Computed values

Formula	Case	Functional	Remark	Result
amorphous InGaZnO4	carbon on the oxygen site	HSE06 hybrid DFT	this method missed its lab check; a learned potential made the glass	standard deviation over sites of the vertical charge transition level above the VBM, charge +1 to +2 0.41 eV; standard deviation over sites of the vertical charge transition level above the VBM, charge 0 to +1 0.35 eV; standard deviation over sites of the vertical charge transition level above the VBM, charge -1 to 0 0.53 eV; standard deviation over sites of the vertical charge transition level above the VBM, charge -2 to -1 0.22 eV
a-Sc$_{40}$O$_{60}$	Sc-site Ga	HSE06 hybrid DFT	this method missed its lab check; a learned potential made the glass	standard deviation over sites of the vertical charge transition level above the VBM, charge +1 to 0 0.25 eV; standard deviation over sites of the vertical charge transition level above the VBM, charge -1 to 0 0.30 eV; standard deviation over sites of the vertical charge transition level above the VBM, charge -2 to -1 0.52 eV
a-Si$_{33.33}$O$_{66.67}$	Si-site Se	HSE06 hybrid DFT	this method missed its lab check; a learned potential made the glass; HSE06 spreads holes too much in silica; only 3 of 6 sites gave a value; often inside a band	standard deviation over sites of the vertical charge transition level above the VBM, charge +1 to +2 0.09 eV
a-Al$_{40}$O$_{60}$	interstitial N	HSE06 hybrid DFT	this method missed its lab check; a learned potential made the glass; only 3 of 6 sites gave a value	standard deviation over sites of the vertical charge transition level above the VBM, charge -2 to -1 0.51 eV
amorphous AlN	Hf on Al's site	HSE06 hybrid DFT	this method missed its lab check in oxides; a learned potential made the glass	standard deviation over sites of the vertical charge transition level above the VBM, charge 0 to +1 0.42 eV
a-Si$_{42.86}$N$_{57.14}$	Si-site Se	HSE06 hybrid DFT	this method missed its lab check in oxides; a learned potential made the glass	standard deviation over sites of the vertical charge transition level above the VBM, charge +1 to 0 0.57 eV; standard deviation over sites of the vertical charge transition level above the VBM, charge -1 to 0 0.44 eV
a-Hf$_{12.5}$Al$_{25}$O$_{62.5}$	Al-site Ru	HSE06 hybrid DFT	this method missed its lab check; a learned potential made the glass	standard deviation over sites of the vertical charge transition level above the VBM, charge -1 to 0 0.35 eV
a-Hf$_{16.67}$Si$_{16.67}$O$_{66.67}$	Hf-site Te	HSE06 hybrid DFT	this method missed its lab check; a learned potential made the glass; often inside a band	standard deviation over sites of the vertical charge transition level above the VBM, charge +1 to +2 0.32 eV; standard deviation over sites of the vertical charge transition level above the VBM, charge 0 to +1 0.19 eV
amorphous GeO2	As on Ge's site	HSE06 hybrid DFT	this method missed its lab check; a learned potential made the glass; often inside a band	standard deviation over sites of the vertical charge transition level above the VBM, charge 0 to -1 0.63 eV
a-Si$_{40}$N$_{40}$O$_{20}$	N-site H	HSE06 hybrid DFT	this method missed its lab check in oxides; a learned potential made the glass; often inside a band	standard deviation over sites of the vertical charge transition level above the VBM, charge +1 to +2 0.17 eV
a-Hf$_{33.33}$O$_{66.67}$	Hf-site Sc	HSE06 hybrid DFT	this method missed its lab check; a learned potential made the glass	standard deviation over sites of the vertical charge transition level above the VBM, charge 0 to -1 0.34 eV
a-Ga$_{40}$O$_{60}$	O-site N	HSE06 hybrid DFT	this method missed its lab check; a learned potential made the glass	standard deviation over sites of the vertical charge transition level above the VBM, charge 0 to -1 0.23 eV
a-La$_{18.18}$Si$_{18.18}$O$_{63.64}$	La-site vanadium	HSE06 hybrid DFT	this method missed its lab check; a learned potential made the glass; often inside a band	standard deviation over sites of the vertical charge transition level above the VBM, charge 0 to -1 0.36 eV
amorphous WO3	H on O's site	HSE06 hybrid DFT	this method missed its lab check; a learned potential made the glass	standard deviation over sites of the vertical charge transition level above the VBM, charge 0 to +1 0.22 eV
a-La$_{40}$O$_{60}$	La-site Ba	HSE06 hybrid DFT	this method missed its lab check; a learned potential made the glass	standard deviation over sites of the vertical charge transition level above the VBM, charge 0 to -1 0.39 eV
amorphous ZrO2	interstitial Ru	HSE06 hybrid DFT	this method missed its lab check; a learned potential made the glass	standard deviation over sites of the vertical charge transition level above the VBM, charge +1 to 0 0.42 eV; standard deviation over sites of the vertical charge transition level above the VBM, charge 0 to +1 0.18 eV